{"formula": "monoclinic C8H12Cl2CuN6", "sg": "P21/c", "xc": "r2SCAN+rVV10", "elastic stiffness constant C44 [GPa]": 7.2, "elastic stiffness constant C55 [GPa]": 7.9, "elastic stiffness constant C66 [GPa]": 13.3, "elastic stiffness constant C15 [GPa]": 0.4, "elastic stiffness constant C25 [GPa]": -1.2, "elastic stiffness constant C35 [GPa]": -1.8}
{"formula": "orthorhombic AgMg3Pt", "sg": "Cmcm", "xc": "r2SCAN meta-GGA", "elastic stiffness constant C44 [GPa]": 59.5, "elastic stiffness constant C55 [GPa]": 13.7, "elastic stiffness constant C66 [GPa]": 59.5}
{"formula": "monoclinic PtSSe2Y4", "sg": "P2/m", "xc": "r2SCAN meta-GGA", "elastic stiffness constant C46 [GPa]": 16.0}
{"formula": "RbSb(SO4)F2", "sg": "Pna21", "xc": "r2SCAN meta-GGA", "elastic stiffness constant C11 [GPa]": 40.0, "elastic stiffness constant C12 [GPa]": 24.0, "elastic stiffness constant C13 [GPa]": 15.7, "elastic stiffness constant C22 [GPa]": 76.8, "elastic stiffness constant C23 [GPa]": 33.3, "elastic stiffness constant C33 [GPa]": 29.5}
{"formula": "monoclinic AuF6Ti", "sg": "C2/m", "xc": "r2SCAN+U+rVV10", "remark": "elastically unstable", "elastic stiffness constant C44 [GPa]": 25.4, "elastic stiffness constant C55 [GPa]": 27.8, "elastic stiffness constant C66 [GPa]": 23.9, "elastic stiffness constant C15 [GPa]": 1.7, "elastic stiffness constant C25 [GPa]": -24.8, "elastic stiffness constant C35 [GPa]": 0.4}
{"formula": "rhombohedral Ag2AlAu4Ca", "sg": "R-3m", "xc": "r2SCAN meta-GGA", "elastic stiffness constant C11 [GPa]": 145, "elastic stiffness constant C12 [GPa]": 90.8, "elastic stiffness constant C13 [GPa]": 64.8, "elastic stiffness constant C33 [GPa]": 155, "elastic stiffness constant C44 [GPa]": 1.4, "elastic stiffness constant C14 [GPa]": -3.7}
{"formula": "monoclinic AgO7P2Sc", "sg": "C2", "xc": "r2SCAN meta-GGA", "elastic stiffness constant C46 [GPa]": 18.3}
{"formula": "monoclinic Ba3MoO6", "sg": "C2/m", "xc": "r2SCAN meta-GGA", "elastic stiffness constant C11 [GPa]": 167, "elastic stiffness constant C12 [GPa]": 52.4, "elastic stiffness constant C13 [GPa]": 77.9, "elastic stiffness constant C22 [GPa]": 144, "elastic stiffness constant C23 [GPa]": 89.6, "elastic stiffness constant C33 [GPa]": 145}
{"formula": "Y4SbTe3", "sg": "I4/mmm", "xc": "r2SCAN+rVV10", "elastic stiffness constant C11 [GPa]": 172, "elastic stiffness constant C12 [GPa]": 16.9, "elastic stiffness constant C13 [GPa]": 17.0, "elastic stiffness constant C33 [GPa]": 161, "elastic stiffness constant C44 [GPa]": 16.8, "elastic stiffness constant C66 [GPa]": 16.8}
{"formula": "Rb3Al2H9", "sg": "P63/mmc", "xc": "r2SCAN meta-GGA", "elastic stiffness constant C11 [GPa]": 32.8, "elastic stiffness constant C12 [GPa]": 12.5, "elastic stiffness constant C13 [GPa]": 7.2, "elastic stiffness constant C33 [GPa]": 35.6, "elastic stiffness constant C44 [GPa]": 9.4}
{"formula": "Co3S8", "sg": "R-3", "xc": "r2SCAN meta-GGA", "elastic stiffness constant C15 [GPa]": -0.7}
{"formula": "Ca3Ag2In", "sg": "Cmmm", "xc": "r2SCAN meta-GGA", "elastic stiffness constant C44 [GPa]": 22.7, "elastic stiffness constant C55 [GPa]": 25.9, "elastic stiffness constant C66 [GPa]": 11.0}